Calculated properties

* La5Pt2Al3 (Cmcm): r2SCAN states at the Fermi level per eV per atom of its element (La 5d) 0.97, states at the Fermi level per eV per atom of its element (La 4f) 0.099, states at the Fermi level per eV per atom of its element (Pt 5d) 0.23, states at the Fermi level per eV per atom of its element (Al 3p) 0.49
* Ti3CrAl2 (Cmmm): r2SCAN states at the Fermi level per eV per atom of its element (Ti 3d) 0.46, states at the Fermi level per eV per atom of its element (Cr 3d) 0.13, states at the Fermi level per eV per atom of its element (Al 3p) 0.042
* CaAg2As2 (I4/mmm): r2SCAN states at the Fermi level per eV per atom of its element (Ca 3d) 0.30, states at the Fermi level per eV per atom of its element (Ag 4d) 0.065, states at the Fermi level per eV per atom of its element (As 4s) 0.061, states at the Fermi level per eV per atom of its element (As 4p) 0.52
* Ag5GaSn (C2/c): r2SCAN states at the Fermi level per eV per atom of its element (Ag 4d) 0.052, states at the Fermi level per eV per atom of its element (Ga 4s) 0.10, states at the Fermi level per eV per atom of its element (Ga 4p) 0.46, states at the Fermi level per eV per atom of its element (Sn 5s) 0.066, states at the Fermi level per eV per atom of its element (Sn 5p) 0.56
* Ca2RuSi2 (C2/m): r2SCAN states at the Fermi level per eV per atom of its element (Ca 3d) 0.32, states at the Fermi level per eV per atom of its element (Ru 4d) 0.70, states at the Fermi level per eV per atom of its element (Si 3p) 0.35
* Sr5Ni2 (C2/c): r2SCAN states at the Fermi level per eV per atom of its element (Sr 4d) 0.52, states at the Fermi level per eV per atom of its element (Ni 3d) 0.26
* Y4Pd12Zn (Im-3m): r2SCAN states at the Fermi level per eV per atom of its element (Y 4d) 0.18, states at the Fermi level per eV per atom of its element (Pd 4d) 0.039, states at the Fermi level per eV per atom of its element (Zn 3d) 0.007
* Y2Rh3GaSi4 (P-4m2): r2SCAN states at the Fermi level per eV per atom of its element (Y 4d) 0.54, states at the Fermi level per eV per atom of its element (Rh 4d) 0.40, states at the Fermi level per eV per atom of its element (Ga 4s) 0.021, states at the Fermi level per eV per atom of its element (Ga 4p) 0.18, states at the Fermi level per eV per atom of its element (Si 3p) 0.28